Calculated properties

Compound, Symmetry, Theory, L* value, CIE a*, Colour coordinate b*, C* value in CIELAB color space
orthorhombic ZrSnGe, Cmcm, r2SCAN, 80, -2, 2, 3